Ba4GeP4 (space group P-43n, cubic) was studied in r²SCAN+rVV10 and r²SCAN, where its maximum thickness-shear electromechanical coupling coefficient k² equals 0.3 %, its maximum effective transverse piezoelectric stress constant of a clamped thin film equals 0.12 C/m² and its energy-harvesting figure of merit FOM_max equals 0.09 GPa.
RbAu(IO3)4 (space group C2, monoclinic) was studied in DFT-r2SCAN, where its maximum thickness-shear electromechanical coupling coefficient k² equals 11.8 %, its maximum effective transverse piezoelectric stress constant of a clamped thin film equals 0.33 C/m² and its energy-harvesting figure of merit FOM_max equals 1.8 GPa.
CaSc2ZrO6 (calcium scandium zirconium oxide) (space group R3, rhombohedral) was studied in DFT-r2SCAN, where its maximum thickness-shear electromechanical coupling coefficient k² equals 1.2 %, its maximum effective transverse piezoelectric stress constant of a clamped thin film equals 0.41 C/m² and its energy-harvesting figure of merit FOM_max equals 1.1 GPa.
C13H14Cl2CoN2 (space group Imm2, orthorhombic) was studied in r²SCAN+rVV10 and HSE06, where its maximum thickness-shear electromechanical coupling coefficient k² equals 2.8 %, its maximum effective transverse piezoelectric stress constant of a clamped thin film equals 0.07 C/m² and its energy-harvesting figure of merit FOM_max equals 0.13 GPa.
Within r²SCAN+rVV10 and r²SCAN, Mg2CdZn2Se5 (magnesium cadmium zinc selenide) (space group Imm2, orthorhombic) is found to have a maximum thickness-shear electromechanical coupling coefficient k² of 1.7 %, a maximum effective transverse piezoelectric stress constant of a clamped thin film of 0.19 C/m² and an energy-harvesting figure of merit FOM_max of 0.5 GPa.
YInSe3 (space group P3m1) was studied in r²SCAN+rVV10 and r²SCAN, where its maximum thickness-shear electromechanical coupling coefficient k² equals 4.2 %, its maximum effective transverse piezoelectric stress constant of a clamped thin film equals 0.19 C/m² and its energy-harvesting figure of merit FOM_max equals 0.32 GPa.
AgZn3(CO3)4 (space group C2, monoclinic) was studied in r²SCAN and HSE06, where its maximum thickness-shear electromechanical coupling coefficient k² equals 1.1 %, its maximum effective transverse piezoelectric stress constant of a clamped thin film equals 0.35 C/m² and its energy-harvesting figure of merit FOM_max equals 1.4 GPa.
La3MnGaSe7 (lanthanum manganese gallium selenide) (space group P63, hexagonal) was studied in r²SCAN+rVV10 and HSE06, where its maximum thickness-shear electromechanical coupling coefficient k² equals 20.8 %, its maximum effective transverse piezoelectric stress constant of a clamped thin film equals 1.55 C/m² and its energy-harvesting figure of merit FOM_max equals 9.9 GPa.
Within DFT-r2SCAN, K4BaSi3O9 (space group Ama2, orthorhombic) is found to have a maximum thickness-shear electromechanical coupling coefficient k² of 2.1 %, a maximum effective transverse piezoelectric stress constant of a clamped thin film of 0.31 C/m² and an energy-harvesting figure of merit FOM_max of 1.4 GPa.
MoCr2Si6 (molybdenum chromium silicide) (space group C222, orthorhombic) was studied in DFT-r2SCAN, where its maximum thickness-shear electromechanical coupling coefficient k² equals 0.2 %, its maximum effective transverse piezoelectric stress constant of a clamped thin film equals 0.61 C/m² and its energy-harvesting figure of merit FOM_max equals 0.75 GPa.
chalcopyrite CuBSe2 was studied in DFT-r2SCAN, where its maximum thickness-shear electromechanical coupling coefficient k² equals 0.3 %, its maximum effective transverse piezoelectric stress constant of a clamped thin film equals 0.24 C/m² and its energy-harvesting figure of merit FOM_max equals 0.7 GPa.
Cu2BeGeS4 (space group I-42m, tetragonal) was studied in DFT-r2SCAN, where its maximum thickness-shear electromechanical coupling coefficient k² equals 0.1 %, its maximum effective transverse piezoelectric stress constant of a clamped thin film equals 0.07 C/m² and its energy-harvesting figure of merit FOM_max equals 0.1 GPa.
Sm2Be2GeO7 (space group P-421m) was studied in DFT-r2SCAN, where its maximum thickness-shear electromechanical coupling coefficient k² equals 0.6 %, its maximum effective transverse piezoelectric stress constant of a clamped thin film equals 0.25 C/m² and its energy-harvesting figure of merit FOM_max equals 0.67 GPa.
Within DFT-r2SCAN, orthorhombic beryllium silicon nitride is found to have a maximum thickness-shear electromechanical coupling coefficient k² of 0.2 %, a maximum effective transverse piezoelectric stress constant of a clamped thin film of 0.21 C/m² and an energy-harvesting figure of merit FOM_max of 0.6 GPa.
GaSe (gallium selenide) (space group P-6m2, hexagonal) was studied in r²SCAN+rVV10 and r²SCAN, where its maximum thickness-shear electromechanical coupling coefficient k² equals 0.6 %, its maximum effective transverse piezoelectric stress constant of a clamped thin film equals 0.19 C/m² and its energy-harvesting figure of merit FOM_max equals 0.4 GPa.
Within r²SCAN+rVV10 and r²SCAN, MgZnTe2 (space group Pmc21) is found to have a maximum thickness-shear electromechanical coupling coefficient k² of 0.6 %, a maximum effective transverse piezoelectric stress constant of a clamped thin film of 0.13 C/m² and an energy-harvesting figure of merit FOM_max of 0.2 GPa.
Within DFT-r2SCAN, Al2CTe (space group I-42d, tetragonal) is found to have a maximum thickness-shear electromechanical coupling coefficient k² of 0.5 %, a maximum effective transverse piezoelectric stress constant of a clamped thin film of 0.28 C/m² and an energy-harvesting figure of merit FOM_max of 0.9 GPa.
Ba2MgSi2O7 (space group P-421m) was studied in DFT-r2SCAN, where its maximum thickness-shear electromechanical coupling coefficient k² equals 0.1 %, its maximum effective transverse piezoelectric stress constant of a clamped thin film equals 0.14 C/m² and its energy-harvesting figure of merit FOM_max equals 0.3 GPa.
Cu3O2(AsO4) (space group Cmc21) was studied in r²SCAN and HSE06, where its maximum thickness-shear electromechanical coupling coefficient k² equals 0.1 %, its maximum effective transverse piezoelectric stress constant of a clamped thin film equals 0.46 C/m² and its energy-harvesting figure of merit FOM_max equals 2.0 GPa.
SrCo(AsO4)(OH) (space group P212121) was studied in r²SCAN+U and HSE06, where its maximum thickness-shear electromechanical coupling coefficient k² equals 0.3 %, its maximum effective transverse piezoelectric stress constant of a clamped thin film equals 0.13 C/m² and its energy-harvesting figure of merit FOM_max equals 0.21 GPa.
MgBeSi2As4 (space group I-4, tetragonal) was studied in DFT-r2SCAN, where its maximum thickness-shear electromechanical coupling coefficient k² equals 0.0 %, its maximum effective transverse piezoelectric stress constant of a clamped thin film equals 0.06 C/m² and its energy-harvesting figure of merit FOM_max equals 0 GPa.
K6CoSe4 (potassium cobalt selenide) (space group P63mc, hexagonal) was studied in r²SCAN+rVV10 and HSE06, where its maximum thickness-shear electromechanical coupling coefficient k² equals 10.5 %, its maximum effective transverse piezoelectric stress constant of a clamped thin film equals 0.40 C/m² and its energy-harvesting figure of merit FOM_max equals 2.4 GPa.
Within DFT-r2SCAN, ZnInON (space group Pmc21) is found to have a maximum thickness-shear electromechanical coupling coefficient k² of 8.6 %, a maximum effective transverse piezoelectric stress constant of a clamped thin film of 1.07 C/m² and an energy-harvesting figure of merit FOM_max of 10.1 GPa.
In2AlSb3 (indium aluminum antimonide) (space group I-4m2, tetragonal) was studied in r²SCAN+rVV10 and r²SCAN, where its maximum thickness-shear electromechanical coupling coefficient k² equals 0.2 %, its maximum effective transverse piezoelectric stress constant of a clamped thin film equals 0.10 C/m² and its energy-harvesting figure of merit FOM_max equals 0.1 GPa.